HSE run on CoTa2 (I4/mcm, tetragonal) finished: unit cell volume (12 atoms) = 182.8 Å³, volume per atom = 15.23 Å³